With HSE06 hybrid DFT, we obtain for the hexagonal AgIn$_3$ (11$\bar{2}$0) surface [P$\bar{6}$m2] (4.8 Å film) an electron work function of 4.16 eV.
With DFT-LDA, we obtain for an isolated sheet of tetragonal NbSiSe [P4/nmm] (1 layer) an electron work function of 4.80 eV.
With r2SCAN meta-GGA, we obtain for the orthorhombic TaPt$_3$ (001) surface [Pmmn] (terminated by 2 Pt, with TaPt beneath) an electron work function of 5.24 eV.
Calculations on the tetragonal CaIn$_2$Ir$_4$Sn$_4$ (001) surface [I$\bar{4}$2m] (14.5 Å film) with MGGAC yield an electron work function of 4.98 eV.
Calculations on the tetragonal CrPd$_5$As (101) surface [P4/mmm] (Pd-terminated, with Pd and Pd beneath) with r2SCAN meta-GGA yield an electron work function of 4.55 eV.
Calculations on the tetragonal ZnAl (110) surface [P4/mmm] (6.0 Å film) with SOGGA yield an electron work function of 4.45 eV.
With r2SCAN meta-GGA, we obtain for the hexagonal Pt$_2$Sn$_3$ (0001) surface [P6$_3$/mmc] (Sn-terminated, with Pt beneath) an electron work function of 4.00 eV.
With r2SCAN meta-GGA, we obtain for the orthorhombic EuMg$_2$Ag (010) surface [Cmcm] an electron work function of 2.62 eV.
With r2SCAN meta-GGA, we obtain for the hexagonal LaCrGe$_3$ (0001) surface [P6$_3$/mmc] (LaGe$_3$-terminated, with Cr beneath) an electron work function of 3.93 eV.
With r2SCAN meta-GGA, we obtain for the tetragonal TiVCrC (112) surface [P4/nmm] an electron work function of 3.86 eV.
Calculations on the hexagonal IrPd$_5$ (11$\bar{2}$0) surface [P$\bar{6}$m2] (6.8 Å film) with HSE06 hybrid DFT yield an electron work function of 4.86 eV.
Calculations on the cubic SrLaCoH$_6$ (110) surface [F$\bar{4}$3m] (5.1 Å film) with r2SCAN meta-GGA (remark: doubtful) yield an electron work function of 2.86 eV.
With r2SCAN meta-GGA, we obtain for the rhombohedral MgB (0001) surface [R$\bar{3}$m] (Mg-terminated, with 2 B beneath) an electron work function of 4.23 eV.
With HSE06 hybrid DFT, we obtain for a thin film exposing the (100) face of Th$_2$NSbO (about 10 Å thick, with Hf for the outermost Th) an electron work function of 3.63 eV.
With r2SCAN meta-GGA, we obtain for the rhombohedral SrCu$_2$Si (10$\bar{1}$1) surface [R$\bar{3}$m] (Cu-terminated, with Si beneath) an electron work function of 3.93 eV.
Calculations on the tetragonal Cs$_2$Au (001) surface [I4/mmm] with r2SCAN+rVV10 yield an electron work function of 2.35 eV.
Calculations on the (201) surface of Ti2Nb2C3 [C2/m] with r2SCAN meta-GGA yield an electron work function of 3.40 eV.
With HSE06 hybrid DFT, we obtain for the tetragonal Sc$_6$RuCo (100) surface [I4/mmm] (6.7 Å film) (remark: doubtful) an electron work function of 3.35 eV.
Calculations on the hexagonal La$_2$CrAl$_3$ (10$\bar{1}$0) surface [P6$_3$/mmc] (14.8 Å film) with N12 yield an electron work function of 2.49 eV.
With r2SCAN meta-GGA, we obtain for the (0001) surface of Zr5Pt3 [P63/mcm] (ending in half a plane of Zr over Zr3Pt3) an electron work function of 3.59 eV.
With r2SCAN meta-GGA, we obtain for Co₄MgTi (110) [F4̄3m] (outermost layer half a plane of Co, subsurface MgTiCo₂) an electron work function of 4.05 eV.
Calculations on the tetragonal NbCu$_2$ (100) surface [I4/mmm] (4.1 Å film) with DFT (PBEsol) yield an electron work function of 4.41 eV.
With r2SCAN meta-GGA, we obtain for the rhombohedral LaIr$_3$ (0001) surface [R$\bar{3}$m] (terminated by half a layer of Ir, with La beneath) an electron work function of 2.68 eV.
Calculations on the monoclinic HfZr$_5$N$_3$ (10$\bar{1}$) surface [C2/m] with r2SCAN meta-GGA yield an electron work function of 3.30 eV.
Calculations on the tetragonal MnPd$_7$P$_2$ (101) surface [I4/mmm] (terminated by half a layer of Pd, with Pd and P beneath) with r2SCAN meta-GGA yield an electron work function of 4.58 eV.
Calculations on the orthorhombic TaW$_2$Mo (011) surface [Immm] (W-terminated, with Ta beneath) with r2SCAN meta-GGA yield an electron work function of 4.08 eV.
With HSEsol, we obtain for the tetragonal LaRhNiSnAs (100) surface [P4/nmm] (8.6 Å film) an electron work function of 4.13 eV.
With r2SCAN meta-GGA, we obtain for the orthorhombic LaPtO$_3$ (100) surface [Pbcm] (LaO$_2$-terminated, with O beneath) an electron work function of 4.67 eV.
Calculations on the (110) surface of HfTi3C2N2 [P4mm] (10.9 Å film) with HSE06 hybrid DFT yield an electron work function of 3.11 eV.
Calculations on the tetragonal trinickel phosphide (110) surface (no spin) with r2SCAN meta-GGA yield an electron work function of 4.82 eV.
Calculations on a (10-10) film of WTi2O6 (about 13 Å thick (on the ordered crystal's own axes), with Mo for the outermost Ti) with DFT (PBEsol) yield an electron work function of 3.47 eV.
With r2SCAN meta-GGA, we obtain for the trigonal CdGe$_2$Se$_2$ (01$\bar{1}$1) surface [P$\bar{3}$m1] an electron work function of 5.04 eV.